First-principles data

r2SCAN+rVV10 gives NaSnTeI (space group Pmm2, no. 25) a cell volume V of 651.2 Å³ and a number of atoms in the cell of 20.
r2SCAN+rVV10 predicts that C18H10N2S2 (space group Pmn21) has a cell volume V of 665.6 Å³ and a number of formula units Z of 2.
GGA-PBEsol gives Ta2NbC3 (tantalum niobium carbide) (space group Immm, no. 71) a cell volume V (Z = 2) of 131.6 Å³.
r²SCAN gives ZrCuSiP (space group P4/nmm, no. 129) a cell volume V (Z = 2) of 121.8 Å³.